{"compound": "Ni3Pd7", "space_group": "C2/m", "system": "(11-2) surface, ending in Ni3Pd7 over Ni3Pd7", "method": "r2SCAN", "outward relaxation of surface Pd atoms relative to the slab center [angstrom]": 0.00, "outward relaxation of surface Ni atoms relative to the slab center [angstrom]": -0.11}
{"compound": "Fe5O7 (101)", "space_group": "C2/m", "system": "outermost layer O, subsurface O, O and Fe", "method": "r2SCAN", "outward relaxation of surface O atoms relative to the slab center [angstrom]": -0.25}
{"compound": "α-HgI2", "space_group": "P42/nmc", "system": "(114) surface, ending in half a plane of I over half a plane of Hg, half a plane of I and I", "method": "r²SCAN+rVV10", "outward relaxation of surface I atoms relative to the slab center [angstrom]": -0.34}
{"compound": "Ba4MgSi2N6", "space_group": "Fddd", "system": "(010) surface, ending in N over Ba4MgSi2N4", "method": "r2SCAN", "outward relaxation of surface N atoms relative to the slab center [angstrom]": -0.28}
{"compound": "InGeTaS5 (102)", "space_group": "P-1", "system": "outermost layer GeS2, subsurface S", "method": "r2SCAN", "outward relaxation of surface Ge atoms relative to the slab center [angstrom]": -0.92}
{"compound": "Chevrel-phase Mo6YbS8 (01-12)", "system": "outermost layer S, subsurface half a layer of S and Mo", "method": "r2SCAN", "outward relaxation of surface S atoms relative to the slab center [angstrom]": 0.14}
{"compound": "BaAu", "space_group": "Pnma", "system": "(101) surface, ending in Ba over BaAu", "method": "r2SCAN", "outward relaxation of surface Ba atoms relative to the slab center [angstrom]": -0.14}
{"compound": "Pu3Si2 (100)", "space_group": "P21/c", "system": "outermost layer Si, subsurface Pu", "method": "r2SCAN", "outward relaxation of surface Si atoms relative to the slab center [angstrom]": -0.09}
{"compound": "SnSCNF (001)", "space_group": "Pnma", "system": "outermost layer S, subsurface SnC", "method": "r²SCAN+rVV10", "outward relaxation of surface S atoms relative to the slab center [angstrom]": -0.01}
{"compound": "SrKPS4 (210)", "space_group": "Pnma", "system": "outermost layer K, subsurface S", "method": "r²SCAN+rVV10", "outward relaxation of surface K atoms relative to the slab center [angstrom]": -0.24}
{"compound": "orthorhombic Bi2Se3 (101)", "system": "outermost layer Se, subsurface Se", "method": "r²SCAN+rVV10", "outward relaxation of surface Se atoms relative to the slab center [angstrom]": -1.21}
{"compound": "SnHgRb2Te4 (100)", "space_group": "I-42m", "system": "outermost layer 2 Te, subsurface Rb2HgSn", "method": "r²SCAN+rVV10", "outward relaxation of surface Te atoms relative to the slab center [angstrom]": 0.04}
{"compound": "Sr2BN2Cl (101)", "space_group": "Pnma", "system": "outermost layer Sr, subsurface N, Cl and B", "method": "r2SCAN", "outward relaxation of surface Sr atoms relative to the slab center [angstrom]": -0.54}
{"compound": "Sn4Ni3 (001)", "space_group": "C2/m", "system": "outermost layer Ni, subsurface Sn", "method": "r2SCAN", "outward relaxation of surface Ni atoms relative to the slab center [angstrom]": -0.25}
{"compound": "Sn3Pu (110)", "space_group": "Pm-3m", "system": "outermost layer half a layer of Sn, subsurface PuSn", "method": "r2SCAN", "outward relaxation of surface Sn atoms relative to the slab center [angstrom]": -0.12}
{"compound": "AgCsF3 (101)", "space_group": "I4/mcm", "system": "outermost layer half a layer of CsF, subsurface F", "method": "r2SCAN", "outward relaxation of surface F atoms relative to the slab center [angstrom]": -0.16, "outward relaxation of surface Cs atoms relative to the slab center [angstrom]": 0.02}
{"compound": "Cu2FeSnS4", "space_group": "P-42m", "system": "(001) surface, ending in half a plane of Cu over 2 S", "method": "r2SCAN", "outward relaxation of surface Cu atoms relative to the slab center [angstrom]": -1.09}
{"compound": "V2NdK3O8 (100)", "space_group": "P21/m", "system": "outermost layer half a layer of K, subsurface O", "method": "r2SCAN", "outward relaxation of surface K atoms relative to the slab center [angstrom]": -0.27}
{"compound": "ordered Ta0.75Nb0.25C (201)", "space_group": "Cmmm", "system": "outermost layer Ta3NbC4, subsurface Ta3NbC4", "method": "r2SCAN", "outward relaxation of surface C atoms relative to the slab center [angstrom]": 0.06, "outward relaxation of surface Ta atoms relative to the slab center [angstrom]": -0.13, "outward relaxation of surface Nb atoms relative to the slab center [angstrom]": -0.12}
{"compound": "K3BP2 (110)", "space_group": "C2/c", "system": "outermost layer KP, subsurface K", "method": "r²SCAN+rVV10", "outward relaxation of surface K atoms relative to the slab center [angstrom]": 0.08, "outward relaxation of surface P atoms relative to the slab center [angstrom]": -0.24}
{"compound": "Ru2O5 (100)", "space_group": "C2/c", "system": "outermost layer half a layer of O, subsurface O and Ru", "method": "r2SCAN", "outward relaxation of surface O atoms relative to the slab center [angstrom]": -0.06}
{"compound": "OsSm3 (010)", "space_group": "Pnma", "system": "outermost layer Sm, subsurface SmOs", "method": "r2SCAN", "outward relaxation of surface Sm atoms relative to the slab center [angstrom]": -0.11}
{"compound": "CsCl-type CdLa (110)", "space_group": "Pm-3m", "system": "outermost layer CdLa, subsurface CdLa", "method": "r2SCAN", "outward relaxation of surface La atoms relative to the slab center [angstrom]": 0.00, "outward relaxation of surface Cd atoms relative to the slab center [angstrom]": -0.15}
{"compound": "PtSbS", "space_group": "P213", "system": "(100) surface, ending in SbS over Pt", "method": "r2SCAN", "outward relaxation of surface S atoms relative to the slab center [angstrom]": -0.09, "outward relaxation of surface Sb atoms relative to the slab center [angstrom]": 0.09}